According to r2SCAN, harmonic, at constant volume, FeSi-type RuSi (space group P213) has a r²SCAN-calculated harmonic lattice heat capacity C_v at 298 K of 42.8 J/(mol K). According to r2SCAN+rVV10, Y3ScSb2 (space group Immm) has an energy above the hull (EAH) of 32 meV/atom, an atomization energy per atom of 4.79 eV atom⁻¹, a DOS(E_F) of 0.89 per eV per atom, a bare electronic specific heat coefficient γ of 12.66 mJ/(mol K²), a theoretical density of 5.73 g cm⁻³ and a SOC-corrected formation energy of -0.979 eV atom⁻¹. At the r²SCAN level, V6Mo5Ge (space group Immm) shows an energy above the hull (EAH) of 44 meV/atom, an atomization energy per atom of 5.18 eV atom⁻¹, a DOS(E_F) of 0.61 per eV per atom, a bare electronic specific heat coefficient γ of 17.4 mJ/(mol K²) and a theoretical density of 8.35 g cm⁻³. According to r²SCAN, NiAu3Sn6 (space group P21/c) has an energy above the hull (EAH) of 62 meV/atom, an atomization energy per atom of 3.52 eV atom⁻¹, a DOS(E_F) of 0.39 per eV per atom, a bare electronic specific heat coefficient γ of 9.3 mJ/(mol K²), a theoretical density of 10.09 g cm⁻³ and a SOC-corrected formation energy of -0.078 eV atom⁻¹. At the r²SCAN level, EuCu2Sb2 (space group P4/nmm) shows an energy above the hull (EAH) of 18 meV/atom, an atomization energy per atom of 3.53 eV atom⁻¹, a DOS(E_F) of 0.41 per eV per atom, a bare electronic specific heat coefficient γ of 4.80 mJ/(mol K²), a theoretical density of 7.95 g cm⁻³ and a SOC-corrected formation energy of -0.512 eV atom⁻¹. According to r²SCAN, Sr4Mg3Rh2 (space group C2/m) has an energy above the hull (EAH) of 47 meV/atom, an atomization energy per atom of 2.80 eV atom⁻¹, a DOS(E_F) of 0.65 per eV per atom, a bare electronic specific heat coefficient γ of 13.77 mJ/(mol K²) and a theoretical density of 3.80 g cm⁻³. According to PBEsol+DMFT, Zr3PdNiCuAl3 (space group P-6) has a Sommerfeld coefficient of 12.195 mJ/(mol K²). At the r²SCAN level, Ba3ScTi2O9 (space group P-3m1) shows an energy above the hull (EAH) of 26 meV/atom, an atomization energy per atom of 6.31 eV atom⁻¹, a DOS(E_F) of 0.34 per eV per atom, a bare electronic specific heat coefficient γ of 12.0 mJ/(mol K²) and a theoretical density of 5.76 g cm⁻³.